Simulation summary

Mg23TeY6 [Fm-3m] by r²SCAN → absorption cross section per unit volume of a small sphere in water from 400 to 700 nm 16 μm²/μm³, absorption cross section per unit volume of a small sphere in water from 700 to 1350 nm 4.2 μm²/μm³
Cd2Sb2Yb [P-3m1] by r2SCAN+rVV10 → absorption cross section per unit volume of a small sphere in water from 400 to 700 nm 5.6 μm²/μm³, absorption cross section per unit volume of a small sphere in water from 700 to 1350 nm 3.1 μm²/μm³
Ga4La5Zn [P4/mmm] by r²SCAN → absorption cross section per unit volume of a small sphere in water from 400 to 700 nm 16 μm²/μm³, absorption cross section per unit volume of a small sphere in water from 700 to 1350 nm 3.7 μm²/μm³
δ-Sb2Te by r2SCAN+rVV10 → absorption cross section per unit volume of a small sphere in water from 400 to 700 nm 7.2 μm²/μm³, absorption cross section per unit volume of a small sphere in water from 700 to 1350 nm 1.9 μm²/μm³
Al20LaV2 [Fd-3m] by r²SCAN → absorption cross section per unit volume of a small sphere in water from 400 to 700 nm 11 μm²/μm³, absorption cross section per unit volume of a small sphere in water from 700 to 1350 nm 2.3 μm²/μm³
AgAlZr2 [Pmmm] by r²SCAN → absorption cross section per unit volume of a small sphere in water from 400 to 700 nm 17 μm²/μm³, absorption cross section per unit volume of a small sphere in water from 700 to 1350 nm 5.7 μm²/μm³
Mg7Zn2Al2 [C2/m] by r²SCAN → absorption cross section per unit volume of a small sphere in water from 400 to 700 nm 5.6 μm²/μm³, absorption cross section per unit volume of a small sphere in water from 700 to 1350 nm 1.4 μm²/μm³
CrNi9Zr2 [P4/mmm] by r²SCAN → absorption cross section per unit volume of a small sphere in water from 400 to 700 nm 8.5 μm²/μm³, absorption cross section per unit volume of a small sphere in water from 700 to 1350 nm 2.3 μm²/μm³
AlGa5Ti6 [C2/m] by r²SCAN → absorption cross section per unit volume of a small sphere in water from 400 to 700 nm 15 μm²/μm³, absorption cross section per unit volume of a small sphere in water from 700 to 1350 nm 6.6 μm²/μm³
ScMg3Ag2 [P63/mmc] by r²SCAN → absorption cross section per unit volume of a small sphere in water from 400 to 700 nm 19 μm²/μm³, absorption cross section per unit volume of a small sphere in water from 700 to 1350 nm 5.9 μm²/μm³
AsLa3NS [P21/m] by r2SCAN+rVV10 → absorption cross section per unit volume of a small sphere in water from 400 to 700 nm 10 μm²/μm³, absorption cross section per unit volume of a small sphere in water from 700 to 1350 nm 7.5 μm²/μm³
Ga4LaZn2 [Cmmm] by r²SCAN → absorption cross section per unit volume of a small sphere in water from 400 to 700 nm 10 μm²/μm³, absorption cross section per unit volume of a small sphere in water from 700 to 1350 nm 2.3 μm²/μm³
AlAu3Ga [Pmmn] by r²SCAN → absorption cross section per unit volume of a small sphere in water from 400 to 700 nm 14 μm²/μm³, absorption cross section per unit volume of a small sphere in water from 700 to 1350 nm 3.4 μm²/μm³
LaMgSiH [P4/nmm] by r²SCAN → absorption cross section per unit volume of a small sphere in water from 400 to 700 nm 11 μm²/μm³, absorption cross section per unit volume of a small sphere in water from 700 to 1350 nm 2.8 μm²/μm³
Cu5As2 [Ibam] by r²SCAN → absorption cross section per unit volume of a small sphere in water from 400 to 700 nm 12 μm²/μm³, absorption cross section per unit volume of a small sphere in water from 700 to 1350 nm 7.6 μm²/μm³
NbSeTe [R3m] by r2SCAN+rVV10 → absorption cross section per unit volume of a small sphere in water from 400 to 700 nm 6.8 μm²/μm³, absorption cross section per unit volume of a small sphere in water from 700 to 1350 nm 3.7 μm²/μm³